{"formula": "Mg2ZnO3 (magnesium zinc oxide)", "sg": "P-3m1", "case": "Cl-on-O substitution, 2d site at (1/3, 2/3, 0.83), at the chemical potential limit minimizing the defect formation energy", "xc": "r²SCAN with HSE06 band edges", "defect formation energy at mid-gap [eV]": 2.13}
{"formula": "Be2C", "sg": "Fm-3m", "case": "Cu on Be's site, in the growth that favours it most", "xc": "r²SCAN with HSE06 band edges", "defect formation energy at mid-gap [eV]": 2.32}